| Compound | Symmetry | Case | Theory | Lowest zone-centre optic mode frequency (negative when imaginary) [1/cm] |
|---|---|---|---|---|
| HfCu3 | Pm-3m | on the lattice of VCu3 | SevenNet-0 (machine-learned potential) | 154.3 |